Computed values

1. HgCd2O3 (R-3m): r2SCANh unit cell volume (hexagonal axes) 269.6 Å³, number of atoms in the cell 18, volume per atom 14.98 Å³
2. ordered Rb0.5Li0.5PuBr4 (P2/m, No. 10): r2SCAN+rVV10 unit cell volume (12 atoms) 415.4 Å³